Zr15VO32 (P1)
functional: r²SCAN
conventional cell volume: 563.0 Å³
number of formula units Z: 1